DFT results

DFT (r2SCAN) gives PtSeSn (P213) a magnetization M of 0.00 Bohr magnetons per atom.